Simulation summary

TiTaMo5 [Fmm2] / EAM (force field) / polycrystalline shear modulus in the Voigt-Reuss-Hill approximation 97.23 GPa / isotropic Young's modulus in the Voigt–Reuss–Hill (VRH) scheme 254.6 GPa / ν_H 0.309 / polycrystalline P-wave velocity 5.818 km s⁻¹ / polycrystalline transverse sound velocity 3.057 km s⁻¹ / Debye temperature from elastic wave velocities 402.6 K
Ni2BiSbO8 [Imm2] / CHGNet 0.3.0 (machine-learned potential) / polycrystalline shear modulus in the Voigt-Reuss-Hill approximation 33.51 GPa / isotropic Young's modulus in the Voigt–Reuss–Hill (VRH) scheme 91.67 GPa / maximum phonon frequency at Γ (simulation cell) 620.9 cm^-1 / NiBiO4–NiSbO4 mixing energy (I41md endmembers as reference) 3.084 meV atom⁻¹ / ν_H 0.368 / polycrystalline P-wave velocity 4.855 km s⁻¹
Ag4SnGeSe2Te4 [Cm] / PET-MAD-S 1.6 (machine-learned potential) / polycrystalline shear modulus in the Voigt-Reuss-Hill approximation 10.02 GPa / isotropic Young's modulus in the Voigt–Reuss–Hill (VRH) scheme 27.86 GPa / ν_H 0.390 / polycrystalline P-wave velocity 3.086 km s⁻¹ / polycrystalline transverse sound velocity 1.308 km s⁻¹ / Debye temperature from elastic wave velocities 140.9 K
Nb5Mo4 [P-3m1] / PET-OMat-S (machine-learned potential) / polycrystalline shear modulus in the Voigt-Reuss-Hill approximation 54.86 GPa / isotropic Young's modulus in the Voigt–Reuss–Hill (VRH) scheme 151.2 GPa / ν_H 0.378 / polycrystalline P-wave velocity 5.521 km s⁻¹ / polycrystalline transverse sound velocity 2.446 km s⁻¹ / Debye temperature from elastic wave velocities 319.2 K
TiRuCoP2 [I-4m2] / PET-OMat-S (machine-learned potential) / polycrystalline shear modulus in the Voigt-Reuss-Hill approximation 32.87 GPa / isotropic Young's modulus in the Voigt–Reuss–Hill (VRH) scheme 93.24 GPa / stiffness matrix element C11 281.5 GPa / stiffness matrix element C12 133.3 GPa / stiffness matrix element C13 138.8 GPa / stiffness matrix element C33 329.6 GPa
Pd3Al5 [Pmmm] / MACE-MPA-0 (machine-learned potential) / polycrystalline shear modulus in the Voigt-Reuss-Hill approximation 27.88 GPa / isotropic Young's modulus in the Voigt–Reuss–Hill (VRH) scheme 78.14 GPa / ν_H 0.401 / polycrystalline P-wave velocity 5.126 km s⁻¹ / polycrystalline transverse sound velocity 2.082 km s⁻¹ / Debye temperature from elastic wave velocities 286.8 K
Fe2RuMn3Ni2 [R3m] / PET-OMat-S (machine-learned potential) / polycrystalline shear modulus in the Voigt-Reuss-Hill approximation 85.30 GPa / isotropic Young's modulus in the Voigt–Reuss–Hill (VRH) scheme 211.3 GPa / stiffness matrix element C11 282.0 GPa / stiffness matrix element C12 75.50 GPa / stiffness matrix element C13 44.15 GPa / stiffness matrix element C33 320.2 GPa
NiPd7Al8 [Cm] / PET-OMat-S (machine-learned potential) / polycrystalline shear modulus in the Voigt-Reuss-Hill approximation 30.06 GPa / isotropic Young's modulus in the Voigt–Reuss–Hill (VRH) scheme 83.19 GPa / ν_H 0.384 / polycrystalline P-wave velocity 4.799 km s⁻¹ / polycrystalline transverse sound velocity 2.085 km s⁻¹ / Debye temperature from elastic wave velocities 282.4 K
TiIr4Al5 [P4/mmm] / MACE-MPA-0 (machine-learned potential) / polycrystalline shear modulus in the Voigt-Reuss-Hill approximation 93.45 GPa / isotropic Young's modulus in the Voigt–Reuss–Hill (VRH) scheme 244.2 GPa / stiffness matrix element C11 344.5 GPa / stiffness matrix element C12 150.9 GPa / stiffness matrix element C13 174.1 GPa / stiffness matrix element C33 234.8 GPa
Sr2MgBi2 [Cmc21] / PET-MAD-S 1.6 (machine-learned potential) / polycrystalline shear modulus in the Voigt-Reuss-Hill approximation 17.90 GPa / isotropic Young's modulus in the Voigt–Reuss–Hill (VRH) scheme 43.87 GPa / ν_H 0.226 / polycrystalline P-wave velocity 2.984 km s⁻¹ / polycrystalline transverse sound velocity 1.776 km s⁻¹ / Debye temperature from elastic wave velocities 177.1 K
CsRb2TcO4 [I-42m] / MACE-MPA-0 (machine-learned potential) / polycrystalline shear modulus in the Voigt-Reuss-Hill approximation 6.10 GPa / isotropic Young's modulus in the Voigt–Reuss–Hill (VRH) scheme 16.80 GPa / stiffness matrix element C11 51.22 GPa / stiffness matrix element C12 17.16 GPa / stiffness matrix element C13 18.04 GPa / stiffness matrix element C33 19.97 GPa
Ni5Sb [Cmmm] / PET-OMat-S (machine-learned potential) / polycrystalline shear modulus in the Voigt-Reuss-Hill approximation 64.00 GPa / isotropic Young's modulus in the Voigt–Reuss–Hill (VRH) scheme 171.8 GPa / ν_H 0.342 / polycrystalline P-wave velocity 5.306 km s⁻¹ / polycrystalline transverse sound velocity 2.600 km s⁻¹ / Debye temperature from elastic wave velocities 378.3 K
Sc4O [Cmce] / MACE-MPA-0 (machine-learned potential) / polycrystalline shear modulus in the Voigt-Reuss-Hill approximation 43.44 GPa / isotropic Young's modulus in the Voigt–Reuss–Hill (VRH) scheme 110.9 GPa / ν_H 0.277 / polycrystalline P-wave velocity 6.480 km s⁻¹ / polycrystalline transverse sound velocity 3.599 km s⁻¹ / Debye temperature from elastic wave velocities 444.2 K
MgZnHg2SeTe3 [Pmm2] / MACE-MPA-0 (machine-learned potential) / polycrystalline shear modulus in the Voigt-Reuss-Hill approximation 14.79 GPa / isotropic Young's modulus in the Voigt–Reuss–Hill (VRH) scheme 39.25 GPa / ν_H 0.327 / polycrystalline P-wave velocity 3.095 km s⁻¹ / polycrystalline transverse sound velocity 1.569 km s⁻¹ / Debye temperature from elastic wave velocities 163.4 K
NiMoF6 [R-3] / LDA (remark: doubtful: it relaxed to a cell whose proportions differ from the given one's by over 8%) / polycrystalline shear modulus in the Voigt-Reuss-Hill approximation 35.32 GPa / isotropic Young's modulus in the Voigt–Reuss–Hill (VRH) scheme 92.38 GPa / stiffness matrix element C11 116.8 GPa / stiffness matrix element C12 45.45 GPa / stiffness matrix element C13 68.00 GPa / stiffness matrix element C33 134.3 GPa
HfZrO4 (HZO) [Cmmm] / r2SCAN / polycrystalline shear modulus in the Voigt-Reuss-Hill approximation 105.2 GPa / isotropic Young's modulus in the Voigt–Reuss–Hill (VRH) scheme 273.0 GPa / ν_H 0.297 / polycrystalline P-wave velocity 7.064 km s⁻¹ / polycrystalline transverse sound velocity 3.795 km s⁻¹
GaAl4Sb5 [I-4] / PET-MAD-S 1.6 (machine-learned potential) / polycrystalline shear modulus in the Voigt-Reuss-Hill approximation 26.36 GPa / isotropic Young's modulus in the Voigt–Reuss–Hill (VRH) scheme 67.36 GPa / stiffness matrix element C11 79.96 GPa / stiffness matrix element C12 32.52 GPa / stiffness matrix element C13 39.11 GPa / stiffness matrix element C33 73.39 GPa
WNbFe [Imma] / PET-OMat-S (machine-learned potential) / polycrystalline shear modulus in the Voigt-Reuss-Hill approximation 49.03 GPa / isotropic Young's modulus in the Voigt–Reuss–Hill (VRH) scheme 136.3 GPa / ν_H 0.390 / polycrystalline P-wave velocity 4.739 km s⁻¹ / polycrystalline transverse sound velocity 2.013 km s⁻¹ / Debye temperature from elastic wave velocities 273.4 K
BaAg2S2 [I4/mmm] / r2SCAN / polycrystalline shear modulus in the Voigt-Reuss-Hill approximation 23.57 GPa / isotropic Young's modulus in the Voigt–Reuss–Hill (VRH) scheme 62.40 GPa / stiffness matrix element C11 105.5 GPa / stiffness matrix element C12 35.03 GPa / stiffness matrix element C13 38.69 GPa
CrCo4 [I4/m] / MEAM (force field) / polycrystalline shear modulus in the Voigt-Reuss-Hill approximation 65.09 GPa / isotropic Young's modulus in the Voigt–Reuss–Hill (VRH) scheme 175.6 GPa / stiffness matrix element C11 270.3 GPa / stiffness matrix element C12 158.2 GPa / stiffness matrix element C13 154.2 GPa / stiffness matrix element C33 263.9 GPa
Mg5CrNi2O8 [P4/mmm] / MACE-MPA-0 (machine-learned potential) / polycrystalline shear modulus in the Voigt-Reuss-Hill approximation 98.17 GPa / isotropic Young's modulus in the Voigt–Reuss–Hill (VRH) scheme 242.7 GPa / stiffness matrix element C11 252.8 GPa / stiffness matrix element C12 101.5 GPa / stiffness matrix element C13 103.2 GPa / stiffness matrix element C33 257.1 GPa
Pd3Mn7 [C2/m] / PET-OMat-S (machine-learned potential) / polycrystalline shear modulus in the Voigt-Reuss-Hill approximation 47.38 GPa / isotropic Young's modulus in the Voigt–Reuss–Hill (VRH) scheme 121.6 GPa / ν_H 0.283 / polycrystalline P-wave velocity 4.421 km s⁻¹ / polycrystalline transverse sound velocity 2.430 km s⁻¹ / Debye temperature from elastic wave velocities 330.2 K
SnGe3Si6 [Imm2] / PET-MAD-S 1.6 (machine-learned potential) / polycrystalline shear modulus in the Voigt-Reuss-Hill approximation 45.15 GPa / isotropic Young's modulus in the Voigt–Reuss–Hill (VRH) scheme 113.1 GPa / ν_H 0.252 / theoretical Vickers hardness (H_v, empirical model) 6.817 GPa / polycrystalline P-wave velocity 6.001 km s⁻¹ / polycrystalline transverse sound velocity 3.455 km s⁻¹
Na2YBiTe4 [P2/m] / PBEsol / polycrystalline shear modulus in the Voigt-Reuss-Hill approximation 17.90 GPa / isotropic Young's modulus in the Voigt–Reuss–Hill (VRH) scheme 45.00 GPa / ν_H 0.257 / polycrystalline P-wave velocity 3.115 km s⁻¹ / polycrystalline transverse sound velocity 1.781 km s⁻¹